Computed values

Compound & Space group & Case & Functional & Remark & Result & lab value \\
\hline
Bi$_2$O$_6$SrZr & #146 & Sb substituting for Bi ($\mathrm{Sb_{Bi}}$) (site 2 of 2), 1 in 8 & HSE06 & - & calculated widest gap near the Fermi level 4.130 eV; calculated gap between filled and empty levels 4.130 eV & - \\
Mg$_6$SSe$_5$ & #12 & - & Boltzmann equation in r2SCAN & - & ratio of the lattice thermal conductivity in r2SCAN at 300 K in the best direction to that in the worst 1.2; lattice thermal conductivity in r2SCAN at 300 K in the worst direction 4.69 W/(m K); mean width of the phonons, as a share of their frequency, in r2SCAN at 300 K 3.2 %; mean lattice thermal conductivity at 300 K by the Boltzmann equation in r2SCAN 5.13 W/(m K) & - \\
CuMg$_2$O$_3$ & #12 & - & HSE06 & - & sizes of the largest moments within atomic spheres (Cu) 0.72 μB & - \\
AcBrSi & #166 & - & r2SCAN+rVV10 & - & volume 29.9 Å³ per atom & - \\
VCr2B4 & Immm & - & r²SCAN & - & elastic constant (C44) 230 GPa; elastic constant (C55) 240 GPa; elastic constant (C66) 260 GPa & - \\
MoSTe & #160 & - & r2SCAN and r2SCAN+rVV10 & - & largest Pockels coefficient 7.41 pm/V; largest n3r 159 pm/V; largest n3r over the permittivity along the field 20.1 pm/V & - \\
(011) ordered Sb$_2$Se$_{1.5}$S$_{1.5}$ surface & #26 & outermost layer S, subsurface Se, from the bulk band edges & r2SCAN+rVV10 & - & surface ionization energy 5.89 eV & - \\
S$_5$Sb$_3$Tl & #14 & - & r2SCAN+rVV10 & - & lowest optical vibration at Γ 26 cm⁻¹; highest vibration at Γ, with the longitudinal shift 352 cm⁻¹; static birefringence 4.22; lowest polar vibration 31 cm⁻¹ & - \\
La$_2$ScY & #12 & - & r²SCAN & - & field gradient's asymmetry (Sc) 0.40 & - \\
AlAs$_2$Cs$_2$Li & #51 & - & optB86b-vdW & - & volume 31.5 Å³ per atom & - \\
AsPd$_2$Sc$_5$ & #140 & - & r²SCAN & - & states at the Fermi level 0.71 per eV per atom & - \\
Co$_8$Zn & #139 & - & r²SCAN & - & reflectance (450 nm) 56 %; reflectance (550 nm) 63 %; reflectance (633 nm) 67 %; reflectance (650 nm) 68 % & - \\
CCuK$_2$O$_7$P & #2 & - & r²SCAN & - & field gradient Vzz (P) -4.42 ×10²¹ V/m²; field gradient's asymmetry (P) 0.71 & - \\
BaO$_3$Pd & #186 & - & MACE-MPA-0 (machine-learned potential) & - & lowest optical phonon at the zone centre (negative if imaginary) 72.18 cm⁻¹ & - \\
Pt$_2$S$_6$Sn & #162 & - & r2SCAN+rVV10 & - & bulk modulus 40 GPa & - \\
amorphous Fe64Ni18B10P8 & - & - & r²SCAN & a learned potential made the glass & harmonic heat capacity (500 K) 0.477 J/(g K); harmonic heat capacity (600 K) 0.484 J/(g K) & - \\
LiAgSe & Pmn21 & - & HSE06 & - & calculated least direct gap 1.52 eV; calculated band gap with spin-orbit coupling 1.51 eV & - \\
As$_2$Bi$_2$O$_5$S & #2 & - & r2SCAN+D4 & without LO-TO splitting & top optical phonon 728 cm⁻¹ & - \\
CuHf$_2$Pd$_9$ & #123 & - & r²SCAN & - & colour CIELAB (L*) 81; colour CIELAB (a*) -4; colour CIELAB (b*) -3; colour CIELAB (C*) 5 & - \\
O$_3$SrTi & #99 & missing O atom ($\mathrm{v_{O}}$), site 1b at 0.5 0.5 0.02, in the growth that favours it most & r2SCAN with HSE06 band edges & further charges may be stable; By its imaginary polar vibration the perfect crystal would distort at 0 K, and these numbers are for the undistorted form & formation energy with Fermi level in mid gap -2.96 eV & - \\
Rb2NaRuF6 & Fm-3m & - & r²SCAN & - & energy above hull 0.0 meV/atom; cohesive energy 4.07 eV/atom; density 4.42 g/cm³ & - \\
amorphous Te-Sb-Ge (34 at.% Sb and 31 at.% Ge, balance Te) & - & - & r2SCAN+rVV10 & a learned potential made the glass & harmonic heat capacity (500 K) 0.227 J/(g K); harmonic heat capacity (600 K) 0.228 J/(g K) & - \\
Sc2CoCuGa4 & Amm2 & - & r²SCAN & - & plasma frequency 3.64 eV; rms Fermi velocity 4.51 ×10⁵ m/s; resistivity times mean free path 17.4 ×10⁻¹⁶ Ω m²; lowest plasma frequency 2.64 eV; highest plasma frequency 4.55 eV; resistivity times mean free path along best axis 11.2 ×10⁻¹⁶ Ω m² & - \\
cubic ZnSe(100) on a cubic CuBr(100) substrate, lattice match 2 & - & - & HSE06 & not checked against measurements & valence offset (film less substrate) -0.90 eV; conduction offset (film less substrate) -0.73 eV & - \\
Co$_2$Na$_9$O$_7$ & #29 & - & HSE06 & - & sizes of the largest moments within atomic spheres (Co) 2.86 μB; sizes of the largest moments within atomic spheres (O) 0.21 μB & - \\
C$_7$H$_7$NO$_2$Te$_4$ & #14 & - & LDA & - & mean electron mass 4.35 electron masses & - \\
NaCl-type HgS & - & - & r²SCAN & - & density of states within about 0.4 eV of the Fermi level 0.395 states/eV per atom & - \\
CaF2 & Pnma & - & r²SCAN & - & highest mode slope 4.6 cm-1/GPa; highest mode Gruneisen parameter 0.92; least Gruneisen parameter of modes from 50 cm-1 0.14; bulk modulus 85 GPa & bulk modulus = 74 GPa (α-PbCl2 type, high-pressure phase, extrapolated to zero pressure) \\
CrTeS & F-43m & at 600 K & r²SCAN & - & frequency below which heat is carried in 100 nm grains (50%) 29 cm-1; frequency below which heat is carried in 100 nm grains (90%) 83 cm-1 & - \\
Ag$_3$NSr$_6$ & #14 & - & r²SCAN & - & nearest neighbours (Sr–N) 2.60 Å; nearest neighbours (Sr–Ag) 3.15 Å & - \\
TaWCo4 & P-3m1 & (10-10) surface, 4.0 Å film & PBEsol+SOC & - & surface energy 3.22 J/m² & - \\
Pt$_2$Ru & #139 & neutral antisite Ru on the Pt sublattice ($\mathrm{Ru_{Pt}}$), 27-atom cell & GGA-PBEsol & - & density of states within about 0.4 eV of the Fermi level 1.257 states/eV per atom & - \\